Calculated properties

With r²SCAN+SOC, we obtain for Cu2Se4W (P-42m) (remark: The undoped crystal's own electrons and holes change the coefficient by 10 μV/K or more up to 10¹⁸ per cm³ at 900 K, and the second set's often at heavier doping and lower temperature too. Those values hang on the gap, and on giving electrons and holes the same relaxation time. r2SCAN usually makes a gap too narrow. HSE06 gives these bands a gap of 1.59 eV) a thermopower S (undoped, a direction, 600 K) of 277 μV/K, a thermopower S (undoped, a direction, 900 K) of 218 μV/K, an intrinsic c-axis thermopower at 600 K of -382 μV/K and an intrinsic c-axis thermopower at 900 K of -280 μV/K.

Calculations on SrGa2As2O7 (R32) with hybrid DFT (HSE06) yield a calculated VBM–CBM gap of 5.38 eV.